Computed values

Task: estimate the r2SCAN+rVV10 result for ordered Cd₀.₇₅Zn₀.₂₅Te in I4̄2m.
Answer: phonon thermal conductivity κph in the direction where it is highest, from the Boltzmann equation with r2SCAN at 300 K 4.40 W m⁻¹ K⁻¹

Q: What does DFT (r2SCAN) give for As₂NbSi₂V in P4mm?
A: The average volume per atom is 15.2 Å3/atom.

Task: estimate the BEEF-vdW result for BCo₂ScSi in Fmm2.
Answer: density of electronic states g(E) within roughly 0.4 eV on either side of the Fermi level 0.502 states/eV per atom

Task: estimate the GW (G0W0 from r2SCAN) result for Ag₂S₂SnTe in Imm2.
Answer: quasiparticle renormalization factor Z at the VBM 0.73 and Z factor at the conduction band edge 0.77

Task: estimate the rVV10 result for C16H24I4CuN2 in C2.
Answer: magnetic moment per atom 0.02 Bohr magnetons per atom

Task: estimate the DFT (r2SCAN) result for BaO₅Tb₂Zn in Pnma.
Answer: electronic dielectric constant 4.25, ionic permittivity 15.2, refractive index (RI) 2.06, birefringence Δn 0.023, reflectance R (hν < Eg) 0.120 and clamped-ion polarisability 15.6 Å³ per formula unit

Q: What does DFT (PBEsol) give for Os₂Sc in Fd3̄m (lattice parameters set to NpOs₂ values)?
A: The density of electronic states g(E) within roughly 0.2 eV on either side of the Fermi level is 1.042 states/eV per atom, the GH is 37.47 GPa, the polycrystalline Young's modulus (Hill) is 105.8 GPa, the elastic stiffness constant C11 is 216.2 GPa, the elastic stiffness constant C12 is 191.1 GPa and the elastic stiffness constant C44 is 74.85 GPa.

Task: estimate the DFT (r2SCAN) result for Al₃H₁₂LiMg in P2₁/c.
Answer: vibrational contribution to the free energy at 50 K 150 meV/atom, vibrational contribution to the free energy at 100 K 149 meV/atom, vibrational contribution to the free energy at 200 K 143 meV/atom, vibrational contribution to the free energy at 298 K 132 meV/atom, vibrational contribution to the free energy at 600 K 75 meV/atom and vibrational contribution to the free energy at 1000 K -43 meV/atom

Task: estimate the DFT (r2SCAN) result for Be2SiON2 in I-4m2.
Answer: magnetic moment per atom 0.00 Bohr magnetons per atom

Task: estimate the r2SCAN shifted to the HSE06 gap result for Ca7Ge2NbN9 in P21/m.
Answer: direct-transition absorption onset at α = 1 × 10⁴ cm⁻¹ 3.40 eV, calculated onset energy in excess of the band gap Eg 0.02 eV, direct-transition absorption onset at α = 10 × 10⁴ cm⁻¹ 4.02 eV, linear absorption coefficient (direct transitions, 589 nm) 0.00 per μm and theoretical maximum power conversion efficiency of a 0.5 μm thick solar cell from direct absorption 1.6 %

Task: estimate the PET-OMat-S (machine-learned potential) result for Al₂Bi₃Ga in P3m1 (remark: without LO-TO splitting).
Answer: ω_max(Γ) 278 cm⁻¹

Task: estimate the r2SCAN+rVV10 result for (SiO₂)₀.₈₂₄(B₂O₃)₀.₀₈₈(Y₂O₃)₀.₀₈₈ glass (remark: a learned potential made the glass).
Answer: specific heat capacity in the harmonic approximation at 100 K 0.254 J g⁻¹ K⁻¹, specific heat capacity in the harmonic approximation at 150 K 0.388 J g⁻¹ K⁻¹, specific heat capacity in the harmonic approximation at 200 K 0.499 J g⁻¹ K⁻¹, specific heat capacity in the harmonic approximation at 250 K 0.592 J g⁻¹ K⁻¹, specific heat capacity in the harmonic approximation at 300 K 0.670 J g⁻¹ K⁻¹ and specific heat capacity in the harmonic approximation at 400 K 0.789 J g⁻¹ K⁻¹

Task: estimate the r2SCAN+U result for MoO₆Y₃ in R3̄.
Answer: modulus of rigidity 61 GPa and elastic modulus (E) 162 GPa

Task: estimate the HSE06 + spin-orbit coupling result for holes in CaZn2F6 in P-31m.
Answer: thermoelectric power at 300 K and a carrier density of 1e+18 cm⁻³ 764 μV/K, thermoelectric power at 300 K and a carrier density of 1e+19 cm⁻³ 566 μV/K, thermoelectric power at 300 K and a carrier density of 1e+20 cm⁻³ 369 μV/K and thermoelectric power at 300 K and a carrier density of 1e+21 cm⁻³ 180 μV/K

Task: estimate the DFT (r2SCAN) result for Co₃LuP₂ in Pmmn.
Answer: calculated energy band gap 0.00 eV

Q: What does r2SCAN+rVV10 give for RaCuCmSe₃ in Cmcm?
A: The convex hull distance ΔE_hull is 0.0 meV/atom, the E_coh per atom is 4.76 eV per atom, the ρ is 7.91 g/cm³, the total magnetic moment is 0.00 μB per formula unit and the energy of formation including the spin-orbit interaction is -1.737 eV per atom.

Q: What does DFT (r2SCAN) give for CuZn₈Zr₃ in R3m?
A: The Zr 4d electron count per atom (filled states) is 3.6, the mean energy of the filled zirconium 4d states measured from the Fermi level is -1.85 eV, the Cu 3d electron count per atom (filled states) is 9.8, the mean energy of the filled copper 3d states measured from the Fermi level is -3.13 eV, the Zn 3d electron count per atom (filled states) is 9.9 and the mean energy of the filled zinc 3d states measured from the Fermi level is -7.66 eV.

Task: estimate the r2SCAN+rVV10 result for AuP₂Sr₂ in C2/m.
Answer: single-crystal elastic constant C44 42.5 GPa, single-crystal elastic constant C55 47.2 GPa, single-crystal elastic constant C66 22.6 GPa, single-crystal elastic constant C15 -16.3 GPa, single-crystal elastic constant C25 -5.4 GPa and single-crystal elastic constant C35 -1.0 GPa

Task: estimate the DFT (r2SCAN) result for FeNi6Zn2 in P-62m.
Answer: Fe 3d contribution to N(EF) in states per eV per Fe atom 0.31, Ni 3d contribution to N(EF) in states per eV per Ni atom 0.75 and Zn 3d contribution to N(EF) in states per eV per Zn atom 0.012

Q: What does HISS give for the (010) surface of Ta₅W in Cmmm (thickness t = 13.8 Å) (remark: doubtful: it includes the strain energy of another functional's geometry)?
A: The surface energy γ is 2.90 J m-2.

Q: What does r2SCAN+rVV10 give for Fr2LiLuCl6 in Fm-3m?
A: The electron effective mass mn* (density of states) is 3.4 mₑ, the conduction band effective density of states Nc at 300 K is 1.6e+20 per cm³, the energy difference between the first and second conduction bands is 0.00 eV, the mh* is 2.4 mₑ, the hole DOS mass mdh is 9.2 mₑ and the valence band effective density of states Nv at 300 K is 7e+20 per cm³.

Q: What does hybrid DFT (HSE06) give for CuMg30AlO32 in P4/mmm?
A: The magnetic moment per atom is 0.00 Bohr magnetons per atom.

Task: estimate the PBEsol+U result for EuAu₃(CN)₆·3H₂O in P6₃/mcm.
Answer: low-frequency dielectric constant 6.8

Task: estimate the r2SCAN+rVV10 with HSE06 band edges result for interstitial Te in Cd4TeSe3 in Pmm2 (remark: further charges may be stable).
Answer: no-phonon line energy for electron trapping by the defect in charge state +2 0.70 eV, relaxation energy E_rel (electron capture, initial charge +2) 0.72 eV, average phonon energy for electron capture in charge state +2 11 meV, lower-bound estimate of the Huang–Rhys parameter S for electron trapping in charge state +2 67.7 and classical energy barrier to non-radiative electron capture by the defect in charge state +2 0.00 eV

Task: estimate the r2SCAN+U result for MnO₆TaW in P4₂nm.
Answer: rms thermal displacement of Mn atoms parallel to c at 298 K 0.072 Å, rms displacement of Mn perpendicular to c at 298 K 0.081 Å, rms thermal displacement of Ta atoms parallel to c at 298 K 0.064 Å, rms displacement of Ta perpendicular to c at 298 K 0.063 Å, rms thermal displacement of W atoms parallel to c at 298 K 0.055 Å and rms displacement of W perpendicular to c at 298 K 0.059 Å

Task: estimate the DFT (r2SCAN) result for As₃Cu₄O₁₂Pb in P1̄.
Answer: average volume per atom 12.5 Å3/atom

Task: estimate the HSE06 with spin-orbit coupling result for GaSbSn in P6₃mc.
Answer: SOC-included electronic gap at the HSE06 level 0.00 eV

Task: estimate the DFT (LDA) result for TiTaSTe3 in P3m1.
Answer: density of electronic states g(E) within roughly 0.2 eV on either side of the Fermi level 0.643 states/eV per atom

Task: estimate the DFT (r2SCAN) result for LaYNi4In2 in Pmm2.
Answer: single-crystal elastic constant C44 14.9 GPa, single-crystal elastic constant C55 45.8 GPa and single-crystal elastic constant C66 71.3 GPa

Task: estimate the DFT (r2SCAN) result for the (101) surface of Al₅Be₂GaN₁₀Si₂ in P2₁.
Answer: surface energy γ 1.83 J m-2

Task: estimate the DFT (r2SCAN) result for C₃Ta₄Zn₃Zr₂ in C2/c.
Answer: formation enthalpy -0.59 eV per atom

Task: estimate the DFT (r2SCAN) result for Ba2Cu2GaF12 in P-1.
Answer: electron mass parallel to the a-axis 11 mₑ